{"formula": "monoclinic Fe3(O2)4(PO4)2", "sg": "C2/m, #12", "xc": "r2SCAN+U", "nearest neighbours (O–O) [Å]": 1.26, "nearest neighbours (P–O) [Å]": 1.52, "nearest neighbours (Fe–O) [Å]": 1.89}
{"formula": "B3 BeSe", "case": "n-type carriers", "xc": "PBEsol on HSE06 bands", "density of states mass of all valleys at 300 K [m_e]": 0.80, "effective density of states at 300 K [×10¹⁹ per cm³]": 1.8, "modelled Seebeck coefficient at 1e18 per cm3 at 300 K [μV/K]": -420, "modelled highest power factor at 300 K [μW/(cm K²)]": 43, "electronic permittivity": 5.50, "static permittivity": 7.2}
{"formula": "triclinic C12H8N2Te4", "sg": "P-1, #2", "xc": "HSE06+D3(BJ)", "calculated band gap [eV]": 0.00}
{"formula": "double perovskite Ba2LuReO6", "xc": "r2SCAN", "interband ε2 (0.5 eV)": 0.48, "interband ε2 (0.75 eV)": 0.03, "interband ε2 (1 eV)": 0.04, "interband ε2 (1.25 eV)": 2.5, "interband ε2 (1.5 eV)": 7.5, "interband ε2 (2 eV)": 0.02}
{"formula": "monoclinic SrSnV2O8", "sg": "C2/c, #15", "case": "valence-band holes", "xc": "r2SCAN + SOC", "Seebeck coefficient at 600 K (doping 1e+18 per cm³) [μV/K]": 780, "Seebeck coefficient at 600 K (doping 1e+19 per cm³) [μV/K]": 582, "Seebeck coefficient at 600 K (doping 1e+20 per cm³) [μV/K]": 384, "Seebeck coefficient at 600 K (doping 1e+21 per cm³) [μV/K]": 191}
{"formula": "tetragonal AcOBr", "sg": "P4/nmm, #129", "xc": "r2SCAN", "lattice constant a [Å]": 4.308, "lattice constant c [Å]": 7.598, "density [g/cm³]": 7.607, "mean distance to the nearest neighbour [Å]": 2.793, "mean distance from Br to its 18 nearest neighbours [Å]": 3.733, "lab value": "a = 4.27, c = 7.4 Å (PbFCl type, X-ray diffraction), density = 7.89 g/cm³ (tetragonal)"}
{"formula": "trigonal Cs3TlMn2Cl9", "sg": "P-3m1, #164", "xc": "r2SCAN+U+rVV10", "states at the Fermi level per eV per atom of its element (Tl 6s)": 0.72, "states at the Fermi level per eV per atom of its element (Tl 6p)": 0.001, "states at the Fermi level per eV per atom of its element (Mn 3d)": 0.061, "states at the Fermi level per eV per atom of its element (Cl 3p)": 0.086}
{"formula": "monoclinic Nb2Ta3", "sg": "C2/m, #12", "xc": "HISS", "remark": "without LO-TO splitting", "top optical phonon [cm-1]": 188}
{"formula": "monoclinic LaY3Ge2Mo2O16", "sg": "C2, #5", "case": "+3% equibiaxial strain in (010)", "xc": "r2SCAN", "volume [Å³/atom]": 12.8}
{"formula": "hexagonal Hf2CrB6", "sg": "P6/mmm, #191", "xc": "r2SCAN", "electrons per atom (filled shells, Hf 5d)": 3.0, "band centre from the Fermi level (filled shells, Hf 5d) [eV]": -4.23, "electrons per atom (filled shells, Cr 3d)": 4.9, "band centre from the Fermi level (filled shells, Cr 3d) [eV]": -2.51, "electrons per atom (filled shells, B 2p)": 2.5, "band centre from the Fermi level (filled shells, B 2p) [eV]": -5.22}
{"formula": "tetragonal Ti2NiPd9", "sg": "P4/mmm, #123", "xc": "r2SCAN", "nearest neighbours (Ti–Pd) [Å]": 2.67, "nearest neighbours (Pd–Pd) [Å]": 2.73, "nearest neighbours (Ni–Pd) [Å]": 2.75}
{"formula": "Nb2AlC MAX phase", "sg": "P63/mmc", "xc": "r2SCAN", "states at the Fermi level [per eV per atom]": 0.39}
{"formula": "Na2AgNbSe4", "sg": "I-42m", "xc": "r2SCAN", "distance to the next valence band [eV]": 0.00}
{"formula": "orthorhombic VIr2", "sg": "Cmcm, #63", "xc": "MS1", "remark": "doubtful: it includes the strain energy of another functional's geometry", "energy of formation [eV/atom]": -0.48}
{"formula": "rhombohedral BiSiSe3", "sg": "R-3, #148", "xc": "HSE06", "calculated band gap [eV]": 1.30}
{"formula": "rhombohedral KNa2TlF6", "sg": "R3, #146", "xc": "r2SCAN shifted to the HSE06 gap", "refractive index at long wavelengths": 1.45, "electronic permittivity": 2.10, "refractive index at 589 nm": 1.46, "birefringence at long wavelengths": 0.007, "birefringence at 589 nm": 0.008, "Abbe number": 50}